DFT results

At the r2SCAN with HSE06 band edges level, substitutional Ba on the Sr site in strontium imide (SrNH) (Pnma) (defect formation energy minimized over growth conditions) shows a midgap formation energy of 0.41 eV.
At the r2SCAN+rVV10 level, AgCeRbSe3 (Cmcm) shows a Vzz at the Rb nucleus of 1.42 ×10²¹ V/m², an electric field gradient asymmetry η at the rubidium nucleus of 0.11, an absolute value of the nuclear quadrupole coupling constant of rubidium of 4.58 MHz, a highest Rb NQR frequency of 2.30 MHz, a Vzz at the Ag nucleus of -2.67 ×10²¹ V/m² and an electric field gradient asymmetry η at the silver nucleus of 0.39.
According to r2SCAN+rVV10 with HSE06 band edges, a P monovacancy in WZ indium(III) phosphide (remark: further charges may be stable) has a trap level Et − Ev (+/−) of 0.91 eV and a trap depth Ec − Et (+/−) of 0.57 eV.
At the r2SCAN meta-GGA level, Y7Pt2Se2 (Imm2) shows a real part of the relative permittivity at 633 nm of 0.06 and an imaginary part of the dielectric function at 633 nm of 13.
At the r2SCAN+U level, BaVS2O8 (R-3) shows a Ba 5p orbital occupancy per atom of 6.0, a barycentre of the filled part of the Ba 5p band referenced to the valence band edge Ev of -13.29 eV, a V 3d orbital occupancy per atom of 3.4, a barycentre of the filled part of the V 3d band referenced to the valence band edge Ev of -0.70 eV, a S 3p orbital occupancy per atom of 1.2 and a barycentre of the filled part of the S 3p band referenced to the valence band edge Ev of -9.07 eV.
According to DFT (PBEsol), CuNiCo2 (P21/m) has a DOS within ~0.2 eV of EF of 1.034 states/eV per atom, a spin polarization ratio near the Fermi energy of -67.49 % and a largest local spin magnetic moment μ_spin of 1.654 μ_B.
According to r2SCAN+U, fairfieldite (Ca2Mn(PO4)2·2H2O) (600 K) has a lattice thermal conductivity (κl) along [100] of 2.3 W/(m·K), a lattice thermal conductivity along the b axis of 2.0 W/(m·K) and a κ_lat (c axis) of 1.9 W/(m·K).
According to r2SCAN meta-GGA, RhPtGe2 (P21/m) has a N(EF) including spin-orbit coupling of 0.14 per eV per atom.